Computed values

Crystal  Symmetry  measured  Functional  E_f [eV per atom]
C2GaSc4ZnZr2  I4/mmm, tetragonal  -  HSE06 hybrid DFT  -0.68
Cs3Mo2N5  I41, tetragonal  -  r2SCAN meta-GGA  -0.56
Fe2SiS4  P-42m  -  r2SCAN meta-GGA  -0.62
ClLiO4  Pnma, orthorhombic  formation enthalpy -381 kJ/mol (298.15 K)  r2SCANh  -0.64
fluorite-type H2Pr  -  formation enthalpy -47.4 kcal/mol (298 K)  AM05  -0.60
Al8Pd2Zn  C2/m, monoclinic  -  r2SCAN meta-GGA  -0.32
AgBa3S6U  R-3c, rhombohedral  -  r2SCAN+rVV10  -1.95
CuF6Sr2  Cmce, orthorhombic  -  r2SCAN meta-GGA  -3.45